First-principles data

crystal; space group; functional; result
monoclinic CuInTeS; Cc; r2SCAN+rVV10 shifted to the HSE06 gap; "refractive index extrapolated to infinite wavelength 3.04; optical permittivity ε_opt 9.24; n(589 nm) 3.54; long-wavelength Δn 0.097; optical anisotropy Δn (589 nm) 0.182; photon energy hν at the 1 per micron onset of direct absorption 1.13 eV"
monoclinic K2UI4Br2; C2/m; r2SCAN+U shifted to the HSE06 gap; "refractive index extrapolated to infinite wavelength 1.86; optical permittivity ε_opt 3.47; n(589 nm) 1.93; long-wavelength Δn 0.051; optical anisotropy Δn (589 nm) 0.067; photon energy hν at the 1 per micron onset of direct absorption 2.89 eV"
hexagonal FrCa(CO3)F; P-62m; r2SCAN shifted to the HSE06 gap; "refractive index extrapolated to infinite wavelength 1.62; optical permittivity ε_opt 2.62; n(589 nm) 1.63; long-wavelength Δn 0.098; optical anisotropy Δn (589 nm) 0.103; Abbe number 67"
monoclinic copper iron chloride CuFe2Cl6; Cc; r2SCAN+U+rVV10 shifted to the HSE06 gap; "refractive index extrapolated to infinite wavelength 2.16; optical permittivity ε_opt 4.67; n(589 nm) 1.59; long-wavelength Δn 0.489; optical anisotropy Δn (589 nm) 0.673; photon energy hν at the 1 per micron onset of direct absorption 1.36 eV"